Simulation summary

r2SCAN predicts that Pt12RhMn3 in P4/mmm has a unit cell volume (16 atoms) of 239.5 Å³ and a volume per atom of 14.97 Å³.
r2SCAN gives InGaNAs in Pmc21 a unit-cell volume of 149.4 Å³ and a number of atoms in the cell of 8.
PBEsol gives Ba4Tl3InBi4 in Cm a volume of the unit cell (Z = 2) of 927.0 Å³.
MACE-MPA-0 (machine-learned potential) predicts that Cu5PtPd in Cm has a volume of the conventional unit cell (Z = 2) of 185.6 Å³ and a volume per atom of 13.25 Å³.
PBEsol predicts that In4BrClI2 in Cm has a unit cell volume (16 atoms) of 513.2 Å³ and a volume per atom of 32.07 Å³.
r2SCAN predicts that Ta3CSb in Cmcm has a unit-cell volume (20 atoms) of 324.0 Å³ and a volume per atom of 16.20 Å³.
r2SCAN+rVV10 predicts that Hg7O6Cl2 in P-1 has a unit-cell volume (Z = 1) of 272.6 Å³.
MACE-MPA-0 (machine-learned potential) gives Ru2Co3PtAl2 in Pmmm a unit-cell volume of 103.3 Å³ and a number of atoms in the cell of 8.
PBEsol0 gives CsK2I3 in P-3m1 a unit-cell volume (Z = 1) of 282.4 Å³.
r2SCAN gives SnAl2Y2Si in Amm2 a cell volume V of 259.3 Å³ and a number of atoms in the cell of 12.
PBE predicts that WY6O12 in R-3 has a unit cell volume (hexagonal axes, Z = 3) of 783.2 Å³ and a volume per atom of 13.74 Å³.
GFN1-xTB (tight binding) predicts that PtNi3Si4 in Pm (remark: doubtful: it relaxed to a cell whose proportions differ from the given one's by over 8%) has a cell volume (Z = 1) of 116.3 Å³.